Calculated properties

Crystal & Space group & Functional & Remark & Result \\
\hline
Ca2ZnF6 & Immm & PBEsol & - & unit cell volume 220.6 Å³; number of formula units Z 2 \\
Y5Ir4Ni & P4/mmm & PBEsol & - & unit cell volume 192.5 Å³; number of atoms in the cell 10; volume per atom 19.25 Å³ \\
K2InVI6 & R3 & r²SCAN+U+rVV10 & - & unit cell volume (hexagonal axes) 1165 Å³; number of atoms in the cell 30; volume per atom 38.84 Å³ \\
trigonal Nb₃Ta₃C₂N₄ & P-3m1 & PBEsol & - & unit cell volume (12 atoms) 128.3 Å³ \\
cubic NaKRbAs & F-43m & MACE-MPA-0 (machine-learned potential) & - & unit cell volume 479.9 Å³; number of atoms in the cell 16 \\
hcp Mg & P6₃/mmc & LAK & - & unit cell volume (2 atoms) 44.63 Å³ \\
trigonal CdLiKS₂ & P3m1 & r2SCAN & - & unit cell volume (5 atoms) 116.5 Å³; volume per atom 23.30 Å³ \\
KYSe2 & R-3m & HSE06 & - & unit cell volume (hexagonal axes, Z = 3) 349.6 Å³ \\
GeSiS3 & P21/c & r2SCAN & - & unit cell volume 492.0 Å³; number of atoms in the cell 20 \\
tetragonal SnCs₂Cl₃Br & I4mm & LDA & - & unit cell volume 495.1 Å³; number of formula units Z 2 \\
monoclinic SnHgCuAgSe₄ & C2 & LDA & - & unit cell volume (Z = 2) 408.4 Å³ \\
TaCo6Ag5 & Cmmm & EAM (force field) & doubtful: it relaxed to a cell whose proportions differ from the given one's by over 8% & unit cell volume (Z = 2) 343.1 Å³ \\
hexagonal Zn₃ScP₃ & P6₃/mmc & HSE06 & - & unit cell volume 259.8 Å³; number of atoms in the cell 14 \\
orthorhombic TaNb₂TiC₄ & Pmmm & r²SCAN+D3(BJ)-ATM & - & unit cell volume 87.14 Å³; number of formula units Z 1 \\
orthorhombic Ni₂CoTa & Amm2 & EAM (force field) & - & unit cell volume (16 atoms) 192.0 Å³ \\
rhombohedral GeSb₂SeTe₃ & R3m & rev-vdW-DF2 & - & unit cell volume (hexagonal axes) 626.1 Å³; number of formula units Z 3 \\
monoclinic Sn₂Ge₂SSe₃ & Pm & rev-vdW-DF2 & - & unit cell volume (8 atoms) 199.6 Å³ \\
wurtzite GaSb & P6₃mc & PBEsol & - & unit cell volume (4 atoms) 114.0 Å³ \\
monoclinic MnLiI₃ & C2/m & r²SCAN+U+rVV10 & - & unit cell volume 711.8 Å³; number of atoms in the cell 20 \\
TiNb5C2As2 & Amm2 & PBEsol & - & unit cell volume (20 atoms) 285.4 Å³ \\
triclinic Zn₇Ba₂F₁₈ & P-1 & r2SCAN & - & unit cell volume (Z = 1) 341.0 Å³ \\
monoclinic ZrS₃ & P2₁/m & PET-MAD-S 1.6+D3(BJ) (machine-learned potential) & - & unit cell volume (Z = 2) 166.6 Å³ \\
C15 Ni₂La & - & optPBE-vdW & - & unit cell volume 407.3 Å³; number of formula units Z 8; volume per atom 16.97 Å³ \\
rhombohedral Ca₂H₂Te₃ & R-3m & r²SCAN+rVV10 & - & unit cell volume (hexagonal axes) 589.3 Å³; number of atoms in the cell 21; volume per atom 28.06 Å³ \\